At the r2SCAN+rVV10 level, IrNb₂S₆ (space group C2/m, no. 12) shows an energy above hull of 71 meV/atom, a cohesive energy of 5.34 eV/atom, a states at Fermi level of 0.16 per eV per atom, an unenhanced Sommerfeld coefficient of 3.33 mJ/(mol K²), a density of 5.38 g/cm³ and a formation energy with spin-orbit coupling of -0.941 eV/atom. According to r2SCAN+rVV10, RbCsTeSe (space group P3m1, no. 156) has a vibrational entropy (50 K) of 58.4 J/(mol K), a vibrational entropy (100 K) of 114.0 J/(mol K), a vibrational entropy (200 K) of 178.4 J/(mol K), a vibrational entropy (298 K) of 217.6 J/(mol K), a vibrational entropy (600 K) of 286.8 J/(mol K) and a vibrational entropy (1000 K) of 337.6 J/(mol K). At the r2SCAN level, CuGa2 with Ag on 2 of 7 Cu sites and Al on 7 of 14 Ga sites (remark: it fails the test of stability) shows a volume change on forming from the elements of -0.506 %, a heat of formation of -0.0554 eV/atom and an energy above competing phases of 0.062 eV/atom. According to r2SCAN, Ru₂Gd₅O₁₂ (space group C2/m, no. 12) has a volume at 300 K of 13.72 Å³/atom, a density at 300 K of 7.52 g/cm³, a static bulk modulus of 161 GPa, a bulk modulus at 0 K of 158 GPa, a bulk modulus at 300 K of 156 GPa and a heat capacity at constant pressure at 300 K of 380 J/(mol K). At the r2SCAN level, RuNi₄Nb (space group F4̄3m, no. 216) shows an energy above hull of 27 meV/atom, a cohesive energy of 5.38 eV/atom, a states at Fermi level of 1.13 per eV per atom, an unenhanced Sommerfeld coefficient of 15.96 mJ/(mol K²) and a density of 9.87 g/cm³. At the a learned potential, harmonic, at constant volume, without any electrons' part, on a structure that the potential relaxed and DFT didn't level, InBaO (space group Pbcm, no. 57) shows a harmonic heat capacity at 298 K by a learned potential of 71.4 J/(mol K). At the r2SCAN level, monazite-type lanthanum orthoarsenate (LaAsO4) (space group P2₁/c, no. 14) shows a vibrational entropy (50 K) of 10.2 J/(mol K), a vibrational entropy (100 K) of 36.6 J/(mol K), a vibrational entropy (200 K) of 87.6 J/(mol K), a vibrational entropy (298 K) of 128.4 J/(mol K), a vibrational entropy (600 K) of 216.6 J/(mol K) and a vibrational entropy (1000 K) of 288.6 J/(mol K). According to r2SCAN, PtRhFeV (space group Pmmm, no. 47) has an energy above hull of 0.0 meV/atom, a cohesive energy of 5.60 eV/atom, a states at Fermi level of 0.48 per eV per atom, an unenhanced Sommerfeld coefficient of 4.56 mJ/(mol K²), a density of 12.29 g/cm³ and a formation energy with spin-orbit coupling of -0.477 eV/atom. At the PBEsol+DMFT level, NiPdCo₄ (space group Amm2, no. 38) shows an electronic heat capacity coefficient γ of 115.86 mJ/(mol K²). At the r2SCAN level, Ir₂SrBa₃O₉ (space group P3̄m1, no. 164) shows an energy above hull of 9 meV/atom, a cohesive energy of 5.32 eV/atom, a states at Fermi level of 0.16 per eV per atom, an unenhanced Sommerfeld coefficient of 5.7 mJ/(mol K²), a density of 7.73 g/cm³ and a formation energy with spin-orbit coupling of -2.155 eV/atom. At the PBEsol level, Ag₃Ge (space group Pm3̄m, no. 221) shows a lowest optical phonon at the zone centre (negative if imaginary) of 87.21 cm⁻¹, a mean linear thermal expansion coefficient at 300 K of 20.46 10⁻⁶/K, a mean Grüneisen parameter at 300 K of 2.750, a heat capacity at constant pressure at 300 K of 103.44 J/(mol K) and an entropy at 298.15 K of 180.32 J/(mol K). At the r2SCAN level, Rh₂NiSc (space group P4/mmm, no. 123) shows an energy above hull of 38 meV/atom, a cohesive energy of 5.44 eV/atom, a states at Fermi level of 0.98 per eV per atom, an unenhanced Sommerfeld coefficient of 9.28 mJ/(mol K²) and a density of 9.15 g/cm³. At the PBEsol+DMFT level, Nb₃SnPb₂O₉ (space group Cmmm, no. 65) (under +1.12% shear between [100] and [001]) shows an electronic heat capacity coefficient γ of 17.13 mJ/(mol K²). According to r2SCAN, Au₅Sc₆ (space group Immm, no. 71) has an energy above hull of 71 meV/atom, a cohesive energy of 4.50 eV/atom, a states at Fermi level of 0.74 per eV per atom, an unenhanced Sommerfeld coefficient of 19.0 mJ/(mol K²), a density of 9.21 g/cm³ and a formation energy with spin-orbit coupling of -0.790 eV/atom. According to r2SCAN, CeZn3 (space group Pnma) has an energy above hull of 6 meV/atom, a cohesive energy of 2.43 eV/atom, a states at Fermi level of 0.94 per eV per atom, an unenhanced Sommerfeld coefficient of 8.80 mJ/(mol K²) and a density of 7.24 g/cm³. Measurements on SnCdAg2S4 (orthorhombic) find a density of 4.9521 g/cm³ (X-ray density). Measurements on SnCdAg2S4 (phase not stated) find a formation enthalpy of -383.3 kJ/mol (298 K). At the r2SCAN+rVV10 level, SnCdAg₂S₄ (space group Pm, no. 6) shows an energy above hull of 74 meV/atom, a cohesive energy of 3.30 eV/atom, a states at Fermi level of 0.014 per eV per atom, an unenhanced Sommerfeld coefficient of 0.24 mJ/(mol K²), a density of 4.90 g/cm³ and a formation energy with spin-orbit coupling of -0.369 eV/atom. According to r2SCAN, Hf2Zn2Sn (space group Cmmm) has an energy above hull of 55 meV/atom, a cohesive energy of 4.08 eV/atom, a states at Fermi level of 0.45 per eV per atom, an unenhanced Sommerfeld coefficient of 5.30 mJ/(mol K²), a density of 10.98 g/cm³ and a formation energy with spin-orbit coupling of -0.293 eV/atom. According to r2SCAN, Pd3Pt3Zn (space group P63/m) has an energy above hull of 64 meV/atom, a cohesive energy of 4.58 eV/atom, a states at Fermi level of 1.28 per eV per atom, an unenhanced Sommerfeld coefficient of 21.07 mJ/(mol K²), a density of 15.4 g/cm³ and a formation energy with spin-orbit coupling of -0.176 eV/atom. According to r2SCAN+rVV10, amorphous 88.9ZnO-8.3Al₂O₃-2.8In₂O₃ (mol%) (remark: a learned potential made the glass) has a vibrational entropy at 300 K of 2.65 k_B per atom and a zero-point energy of 63.2 meV/atom. At the r2SCAN level, Zr₆NS (space group R32, no. 155) shows an energy above hull of 50 meV/atom, a cohesive energy of 6.18 eV/atom, a states at Fermi level of 0.58 per eV per atom, an unenhanced Sommerfeld coefficient of 10.96 mJ/(mol K²) and a density of 6.14 g/cm³. At the r2SCAN level, V₂Cu₂BaO₈ (space group I4̄2d, no. 122) shows a vibrational entropy (50 K) of 22 J/(mol K), a vibrational entropy (100 K) of 77 J/(mol K), a vibrational entropy (200 K) of 186 J/(mol K), a vibrational entropy (298 K) of 276 J/(mol K), a vibrational entropy (600 K) of 468 J/(mol K) and a vibrational entropy (1000 K) of 624 J/(mol K). At the PBEsol+DMFT level, Zr₃TiSe₆Te₂ (space group P3m1, no. 156) (at a pressure of 4.5 GPa) shows an electronic heat capacity coefficient γ of 6.36 mJ/(mol K²). At the PBEsol+DMFT level, In₃NiCu (space group P3m1, no. 156) shows an electronic heat capacity coefficient γ of 2.845 mJ/(mol K²). At the r2SCAN level, PtEuBa₂O₆ (space group Fm3̄m, no. 225) shows an energy above hull of 0.0 meV/atom, a cohesive energy of 5.21 eV/atom, a states at Fermi level of 0.65 per eV per atom, an unenhanced Sommerfeld coefficient of 15.2 mJ/(mol K²), a density of 7.95 g/cm³ and a formation energy with spin-orbit coupling of -2.340 eV/atom.